crystal & space group & method & volume of the conventional unit cell [Å³] & number of atoms in the cell \\
\hline
Sr2AlNbO6 & Fm-3m & AM05 & 468.8 & 40 \\